orthorhombic Cu6PdNiRu2Co4 (space group Amm2) by GGA-PBEsol (remark: another spin order may be lower) -> total magnetic moment 4.46 μB per formula unit